Computed values

According to r2SCAN, BaFeRhAs2 (space group I-4m2) has a magnetic moment of 0.00 μB/formula unit.

According to r²SCAN+U, MgAlVO4 (space group Imma) has a net magnetic moment of 0.00 μB per formula unit.

According to HSE06, ullmannite-type IrSbSe has a magnetic moment of 0.00 μB per formula unit.

At the PBEsol level, Mn4FePtPd4 (space group P4mm) (remark: not the ground state) shows a net moment per formula unit of 20.14 μB.

At the r2SCAN level, RhPd3Si2 (space group Pn-3m) shows a total magnetic moment of 0.00 μB/formula unit.

At the r2SCAN level, GdO2 (space group C2/m) (remark: other calculations of this phase find no net moment) shows a magnetic moment of 7.00 μB/formula unit.

At the r2SCAN level, HfCo2Ir (space group P4/mmm) shows a magnetic moment of 0.00 μB/formula unit.

At the r2SCAN level, K2AuTaO4 (space group P4/mmm) shows a magnetic moment of 0.00 μB/formula unit.

According to r2SCAN, L12 Pd3Fe has a magnetic moment per formula unit of 4.46 μB.

According to SCAN, MgSiO3 (magnesium metasilicate) (space group Fddd) has a magnetic moment per formula unit of 0.00 μB.

At the r2SCAN level, ScZr3N4 (space group R-3m) shows a magnetic moment per formula unit of 0.00 μB.

At the HSE06+D3 level, spessartine (Mn3Al2Si3O12) (remark: D3 may have made this false; in its own antiferromagnetic order) shows a magnetic moment of 0.00 μB per formula unit.

At the r²SCAN+rVV10 level, K5Bi4SbSe2S8 (space group R-3m) shows a total magnetic moment of 0.00 μB/formula unit.

According to PBEsol, Co4PdSi5 (space group P4/m) (remark: another spin order may be lower) has a magnetic moment per formula unit of 0.97 μB.

At the r2SCAN level, Zr3TiOs3Si2 (space group P-62m) shows a net moment of 0.00 μB/formula unit.

According to r2SCAN, Cu3Mo2O8(OH)2 (space group P-1) has a total spin moment of 1.00 μB/formula unit.